Computed values

Within r²SCAN, BaCuSi2O6 (I4/mmm) is found to have a nearest-neighbour Si–O distance of 1.61 Å, a nearest-neighbour Cu–O distance of 1.93 Å and a nearest-neighbour Ba–O distance of 2.92 Å.
HgCd5Br12 (C2/m) was studied in r2SCAN+rVV10, where its nearest-neighbour Cd–Br distance equals 2.78 Å and its nearest-neighbour Hg–Br distance equals 2.82 Å.